DFT results

DFT (PBEsol) gives Pt₃Rh (P6̄m2) a unit cell volume (Z = 1) of 58.81 Å³.

DFT (r2SCAN) predicts that Li₃SO₄F (P4̄3m) has a cell volume V (9 atoms) of 90.81 Å³.

r²SCAN+rVV10 gives Cs₂AsBrCl₄ (Cm) a cell volume of 548.8 Å³, a number of formula units Z of 2 and a volume per atom of 34.30 Å³.

DFT-LDA predicts that TlPS₂TeSe (P1) has a unit cell volume of 158.7 Å³ and a number of formula units Z of 1.

DFT (r2SCAN) predicts that Mg₃Te₂Se (Immm) has a cell volume (Z = 2) of 292.5 Å³ and a volume per atom of 24.37 Å³.

DFT (PBEsol) gives Cs₂InBr₅ (I4mm) a unit cell volume (Z = 2) of 642.5 Å³ and a volume per atom of 40.16 Å³.

PET-OMat-S (machine-learned potential) predicts that Ru₂RhAl₃ (P4/mmm) has a unit cell volume (Z = 1) of 81.23 Å³ and a volume per atom of 13.54 Å³.

DFT (PBEsol) predicts that Ta₂IrNi₈ (C2/m) has a cell volume of 262.0 Å³, a number of formula units Z of 2 and a volume per atom of 11.91 Å³.